Simulation summary

When an Al-on-Zn substitution in cubic ZnBe3Se4 in P-43m (growth conditions giving the lowest defect formation energy) is calculated with r2SCAN with HSE06 band edges, the formation energy at the VBM for charge state +1 is -1.62 eV, the formation energy at the VBM for charge state 0 is 1.89 eV and the formation energy at the VBM for charge state -1 is 5.16 eV. We ran r2SCAN+rVV10 with HSE06 band edges on a S-site vacancy in tetragonal Sr3Te2S in I4/mmm (growth conditions giving the lowest defect formation energy) (remark: further charges may be stable) and found that its formation energy at the VBM for charge state +2 is -3.28 eV, its formation energy at the VBM for charge state +1 is -2.07 eV and its formation energy at the VBM for charge state 0 is 0.14 eV. When interstitial O in TiO2(B) in C2/m (in the growth that favours it most) is calculated with r2SCAN with HSE06 band edges, the formation energy at the VBM for charge state +3 is -1.37 eV, the formation energy at the VBM for charge state +2 is -0.61 eV, the formation energy at the VBM for charge state +1 is 0.78 eV, the formation energy at the VBM for charge state 0 is 2.40 eV, the formation energy at the VBM for charge state -1 is 5.81 eV and the formation energy at the VBM for charge state -2 is 7.99 eV. When an O-on-Sb substitution in rhombohedral CdAl4Sb4S in R3m (3a site at x = 0, y = 0, z = 0.95, growth conditions giving the lowest defect formation energy) is calculated with r2SCAN+rVV10 with HSE06 band edges, the formation energy at the VBM for charge state +1 is 2.71 eV, the formation energy at the VBM for charge state 0 is 3.49 eV, the formation energy at the VBM for charge state -1 is 3.76 eV and the formation energy at the VBM for charge state -2 is 5.82 eV. We ran r2SCAN with HSE06 band edges on S on O's site in β-Zn2P2O7 in C2/m (site 8j at 0.22 0.15 0.22, in the growth that favours it most) and found that its formation energy at the VBM for charge state +2 is -1.49 eV, its formation energy at the VBM for charge state 0 is 1.36 eV, its formation energy at the VBM for charge state -1 is 7.24 eV and its formation energy at the VBM for charge state -2 is 11.27 eV. We ran r2SCAN with HSE06 band edges on antisite In on the Zn sublattice in spinel ZnIn2O4 in Fd-3m (growth conditions giving the lowest defect formation energy) (remark: further charges may be stable; Its formation energy is below zero at every Fermi level, so either the crystal takes up this defect in bulk, or a competing phase that would limit it isn't listed) and found that its formation energy at the VBM for charge state +1 is -3.04 eV. We ran r2SCAN+rVV10 with HSE06 band edges on Al on Mg's site in Mg3CdTe4 in P-43m (in the growth that favours it most) and found that its formation energy at the VBM for charge state +1 is -1.33 eV and its formation energy at the VBM for charge state -1 is 3.89 eV. We ran r2SCAN+rVV10 with HSE06 band edges on antisite N on the I sublattice in tetragonal ThNI in P4/nmm (growth conditions giving the lowest defect formation energy) and found that its formation energy at the VBM for charge state +1 is 1.61 eV, its formation energy at the VBM for charge state 0 is 2.90 eV, its formation energy at the VBM for charge state -1 is 5.52 eV and its formation energy at the VBM for charge state -2 is 7.48 eV.